Simulation summary

With r²SCAN, we obtain for LaCuZnSi2 (space group I-4m2) a reflectance at a wavelength of 450 nm of 54 %, a reflectance at a wavelength of 550 nm of 51 %, a reflectance at a wavelength of 633 nm of 51 % and a reflectance at a wavelength of 650 nm of 51 %. Calculations on Hf<sub>4</sub>AlGeC<sub>2</sub> (space group P-6m2, #187) with r²SCAN yield a reflectance at a wavelength of 450 nm of 42 %, a reflectance at a wavelength of 550 nm of 45 %, a reflectance at a wavelength of 633 nm of 54 % and a reflectance at a wavelength of 650 nm of 56 %.